With DFT (r2SCAN), we obtain for Sc3Cu2Ga4 in C2/m, no. 12 a ρλ figure of merit along the worst transport axis of 23.0 ×10⁻¹⁶ Ω m².

Calculations on the SrGe3 (10-11) surface in P63/mmc, no. 194 with DFT (r2SCAN) yield a molecular H2 adsorption energy (DFT, r2SCAN) of -0.12 eV.

Calculations on p-type conduction in Bi6GeSe10 in R-3m, no. 166 with HSE06 + SOC yield a thermopower S with 1e+18 carriers/cm³ at 300 K of 278 μV K⁻¹, a thermopower S with 1e+19 carriers/cm³ at 300 K of 122 μV K⁻¹, a thermopower S with 1e+20 carriers/cm³ at 300 K of 117 μV K⁻¹ and a thermopower S with 1e+21 carriers/cm³ at 300 K of 39 μV K⁻¹.

Calculations on the (110) surface of Nb3Ni2Si in Cmcm (no spin) with DFT (r2SCAN) yield a γ_surf of 2.48 J/m².

Experiment gives BaGe2P2 (P42mc) a density of 4.6 g/cm³ (single crystal, measured density). Calculations on BaGe2P2 in P42mc with DFT (r2SCAN) yield a ΔE_hull of 0.0 meV per atom, a cohesive energy of 3.94 eV atom⁻¹ and a density ρ of 4.57 g/cm3.

Calculations on LaCo2PN in Cmcm, no. 63 with DFT (r2SCAN) yield a max. atomic-sphere spin moment m_s of 1.40 Bohr magnetons, a splitting between spin-up and spin-down bands averaged over the top 1 eV of filled states of 0.049 eV, a mean spin-splitting energy over the first 1 eV of the unoccupied bands of 0.063 eV, a maximum spin polarisation of the current of 18 % and a relative energy of the lowest-lying non-altermagnetic spin structure (lowest altermagnet taken as zero) of 14 meV per magnetic atom.

Calculations on a hexagonal Ti2AlC(0001)/hexagonal ZnO(10-10) junction with r2SCAN+rVV10 (remark: this method failed a lab check: work of separation) yield a work of interfacial separation of 3.59 J/m².

With CHGNet 0.3.0 (machine-learned potential), we obtain for the MgPd2As (001) surface in Cmcm, no. 63 (7.2 Å thick film) a γ_surf of 0.62 J/m².

With hybrid DFT (HSE06), we obtain for BaMgAuGa2 in Imm2, no. 44 a computed bandgap of 0.00 eV.

With DFT (r2SCAN), we obtain for ScPdAuAl in F-43m a mean Bader atomic volume of scandium of 10.0 Å³, a mean Bader atomic volume of palladium of 21.6 Å³, a mean Bader atomic volume of gold of 25.4 Å³ and a mean Bader atomic volume of aluminum of 9.8 Å³.

Calculations on LaZn11Ge in C2/m with DFT (r2SCAN) yield a ΔH_f of -0.16 eV atom⁻¹.

With r2SCAN0, we obtain for tetragonal U3Si a magnetization M of 0.91 μB per atom.

With HSEsol, we obtain for PbCN2 in P63/mmc, no. 194 (constrained to the SnCN2 lattice) a computed lowest direct band-gap energy E_dir of 2.749 eV.

Calculations on RbK2Cu3P2 in R-3m, no. 166 (+1.5% [11-20] uniaxial strain) with DFT (r2SCAN) (remark: doubtful) yield an electron effective mass of 0.41 m_e.

Calculations on Cs2CaMnCl6 in Fm-3m with hybrid DFT (HSE06) yield a computed minimum direct energy gap of 5.75 eV.

With HISS, we obtain for a selenium atom occupying a phosphorus lattice site in Cu2PS4 in I-42m, no. 121 (on 1 of 8 sublattice sites) (remark: doubtful: it relaxed to a cell whose proportions differ from the given one's by over 8%) a DOS within ~0.4 eV of E_F of 0.488 states/eV per atom.

With r2SCAN with HSE06 band edges, we obtain for interstitial Cl in monoclinic ZrO2 in P21/c (remark: further charges may be stable) a 300 K emission peak width (FWHM) for capture of a CBM electron by the 0 charge state of 0.72 eV.

Calculations on Au2CdSiS3Te in Cm, no. 8 with CAM-B3LYP yield a computed bandgap of 3.40 eV.

Calculations on Ru-99 Mossbauer data on MnRu5Al6 in Immm, no. 71 with DFT (r2SCAN) yield an average Mössbauer isomer shift (IS) referenced to ruthenium metal of -0.41 mm/s.

With DFT (PBEsol), we obtain for a carbon atom occupying a nitrogen lattice site in Ti3TaN in Pm-3m, no. 221 (on 1 of 8 sublattice sites) an energy of substitution of 2.51 eV.

With SCAN, we obtain for TaVMoRu in F-43m, no. 216 a DOS within ~0.2 eV of E_F of 0.401 states/eV per atom.

With r2SCAN+rVV10, we obtain for a Chevrel-phase Mo3Te4(10-11)/monoclinic Ta2O5(111) junction (remark: this method failed a lab check: work of separation) a work of interfacial separation of 0.61 J/m².

Calculations on SrGaO(BO3) in Pbam, no. 55 with r2SCAN + SOC yield a spin splitting of the valence band of 0.00 meV, a spin-splitting coefficient α_VB of 0.00 eV Å, a spin-splitting energy ΔE (CB) of 0.00 meV and a conduction-band spin-splitting coefficient α of 0.00 eV Å.

Calculations on Sb2PoSe2 in R3m, no. 160 with r2SCAN+rVV10 yield a monolayer strain on release from the crystal of -0.6 %, a bulk interlayer spacing of 9.81 Å and a shortest interlayer contact of 3.71 Å.

With DFT (r2SCAN), we obtain for VAsP in C2/m, no. 12 a number of electrons in occupied 3p states per P atom of 3.4 and a phosphorus 3p band centre (filled states only, Fermi level at zero) of -3.95 eV.

Calculations on Na2TiTe3O12 in C2/m, no. 12 with DFT (r2SCAN) yield a ΔE_hull of 0.0 meV per atom, a cohesive energy of 4.27 eV atom⁻¹, a density ρ of 4.29 g/cm3 and a spin-orbit-corrected formation energy per atom of -1.603 eV atom⁻¹.

With DFT (PBEsol), we obtain for ScTaCr4 in F-43m, no. 216 a ΔH_f of -0.03 eV atom⁻¹.

Calculations on Y2C3N6 in C2/m with PET-MAD-S 1.6 (machine-learned potential) yield a Hill-averaged shear modulus G_H of 44.46 GPa, a Hill-averaged Young's modulus of 116.5 GPa, a VRH Poisson's ratio of 0.311, a polycrystalline longitudinal elastic wave velocity v_l of 6.786 km s⁻¹, a S-wave velocity of the polycrystalline material of 3.556 km s⁻¹ and a Debye temperature Θ_D from the average sound velocity of 506.4 K.

With HSE06+BSE, we obtain for GeZr2O6 in Cm, no. 8 a lowest direct exciton binding energy of 0.568 eV and a refractive index n at 589 nm with electron-hole interaction of 2.113.

With DFT (r2SCAN), we obtain for PtF3 in R-3 a F-site V_zz of 22.1 ×10²¹ V/m² and an electric field gradient asymmetry η at the fluorine nucleus of 0.39.

Calculations on the SeO2 (10-10) surface in P63/m, no. 176 with r2SCAN+rVV10 yield a γ_surf of 0.36 J/m².

Calculations on Sr8Fe2Ru2O13 in C2/m, no. 12 with r2SCAN+U yield a root-mean-square displacement of strontium atoms along a at 298 K of 0.081 Å, a root mean square displacement (RMSD) of Sr along the crystallographic b axis at 298 K of 0.071 Å, a root-mean-square displacement of strontium along the c axis at 298 K of 0.084 Å, a root-mean-square displacement of iron atoms along a at 298 K of 0.069 Å, a root mean square displacement (RMSD) of Fe along the crystallographic b axis at 298 K of 0.068 Å and a root-mean-square displacement of iron along the c axis at 298 K of 0.064 Å.